DFT results

According to r2SCAN, Ca4 Hf4 O11 (Pm) (remark: without LO-TO splitting) has a highest zone-center phonon of 790 cm-1.

According to HSE06, V11Co (Immm) (remark: doubtful: it includes the strain energy of another functional's geometry) has a formation energy of 0.0 eV/atom.

According to r²SCAN+U, Ca1 Mn2 O6 Y1 (Pmc2_1) has a bulk modulus of 186 GPa.

At the r2SCAN level, Au3 Mn1 (Pm-3m) (remark: not the ground state) shows a volume of 17 Å³/atom.

At the PBEsol level, Co1 Mo3 Ni2 Si3 (Imm2) shows a lowest optical phonon at the zone centre (negative if imaginary) of 72.33 cm⁻¹.

At the r2SCAN level, P2 Sc3 Te1 (P-3m1) shows a states at Fermi level with spin-orbit coupling of 0.25 per eV per atom.

According to r²SCAN+rVV10, P63/mmc MnAs(10-10) on I41/amd BaCu2O2(001) (remark: this method failed a lab check: work of separation) has a work of separation of 0.99 J/m².

According to LDA, Ga1 Si1 Ti1 (Cmcm) (+2.4% biaxial strain parallel to (001)) has a density of states within about 0.2 eV of the Fermi level of 0.508 states/eV per atom, an energy relative to the unstrained cell of 11.32 meV/atom and a mean in-plane stress, positive in tension of 5.231 GPa.

According to r2SCAN, Ba1 Fe1 P2 Ru1 (I-4m2) has a field gradient Vzz (Ru) of 4.11 ×10²¹ V/m², a field gradient's asymmetry (Ru) of 0.00, a quadrupole coupling size (Ru) of 45.7 MHz, a highest NQR line (Ru) of 13.7 MHz, a field gradient Vzz (P) of 0.68 ×10²¹ V/m² and a field gradient's asymmetry (P) of 0.37.

At the r²SCAN+U level, epsilon-Fe2O3 shows a mean Bader charge (Fe) of 1.90 e and a mean Bader charge (O) of -1.26 e.

At the r2SCAN level, Al1 La2 Rh3 Si4 (P-4m2) shows a colour CIELAB (L*) of 73, a colour CIELAB (a*) of -1, a colour CIELAB (b*) of 2 and a colour CIELAB (C*) of 2.

According to PET-OMAD-S (machine-learned potential), Al1 V3 (P4/mmm) has a volume of 13 Å³/atom.

At the r2SCAN level, LiTa3B8 (P6/mmm) shows an interband ε2 (3 eV) of 13 and an interband ε2 (5 eV) of 7.6.

According to r2SCAN, As4 Ni3 Pd1 Ti1 Zr2 (Pm) has an elastic constant (C44) of 70.5 GPa, an elastic constant (C55) of 50.3 GPa, an elastic constant (C66) of 68.0 GPa, an elastic constant (C15) of 0.9 GPa, an elastic constant (C25) of -7.5 GPa and an elastic constant (C35) of -5.0 GPa.

According to r²SCAN+rVV10, Ba1 Li1 Sb1 (P6_3/mmc) (600 K) has a lattice thermal conductivity within one 100 nm grain (a) of 1.4 W/(m K), a lattice thermal conductivity within one 100 nm grain (b) of 1.4 W/(m K) and a lattice thermal conductivity within one 100 nm grain (c) of 1.2 W/(m K).

At the HISS level, Mo2 Nb1 W1 (Fm-3m) shows a theoretical band gap of 0.0 eV.

According to r2SCAN, Au1 Ge2 Y2 (C2/m) has an electrons per atom (filled shells, Ge 4p) of 3.1 and a band centre from the Fermi level (filled shells, Ge 4p) of -3.12 eV.

At the Boltzmann equation in r²SCAN+U level, Cu11Mn13O32 (C2/m) shows a share of the lattice thermal conductivity that is tunnelling between modes at 300 K by the Boltzmann equation in r2SCAN+U of 15.00 % and a mean width of the phonons, as a share of their frequency, at 300 K by the Boltzmann equation in r2SCAN+U of 2.09 %.

According to HSE06, a Zn atom occupying a Sn lattice site paired with a N atom occupying an O lattice site in cassiterite (SnO2) has a binding energy (positive if they attract) (N_O(+2) + Zn_Sn(0) → N_O–Zn_Sn(+2)) of 5.33 eV, a binding energy (positive if they attract) (N_O(0) + Zn_Sn(0) → N_O–Zn_Sn(0)) of 2.25 eV and a binding energy (positive if they attract) (N_O(0) + Zn_Sn(-2) → N_O–Zn_Sn(-2)) of -0.01 eV.

At the r2SCAN level, Mg2RuRhAs2 (Ibam) shows a theoretical band gap of 0.0 eV.

At the HSE06 with spin–orbit coupling level, electrons in the conduction band of Ag2 P2 Si1 (I-42d) shows a Seebeck coefficient at 300 K (doping 1e+18 per cm³) of -347 μV/K, a Seebeck coefficient at 300 K (doping 1e+19 per cm³) of -157 μV/K and a Seebeck coefficient at 300 K (doping 1e+20 per cm³) of -36 μV/K.

At the HSE06 level, Ni4 O9 Pt2 (P-3c1) shows a theoretical band gap of 0.0 eV.

According to r2SCAN, O11 Pb3 Ru3 (Pn-3) (remark: the magnetic order is undecided) has a largest atomic moment of 1.25 μB, a magnetisation of 0.03 T, a size of the spin polarisation at Fermi level of 13 % and a lead of parallel spins over the best other order of -76 meV per magnetic atom.

At the r2SCAN level, Pd1 Rh1 Sr2 Zn1 (Imm2) shows a plasma frequency of 4.20 eV, a rms Fermi velocity of 6.66 ×10⁵ m/s, a resistivity times mean free path of 19.1 ×10⁻¹⁶ Ω m², a lowest plasma frequency of 3.44 eV, a highest plasma frequency of 4.67 eV and a resistivity times mean free path along best axis of 15.6 ×10⁻¹⁶ Ω m².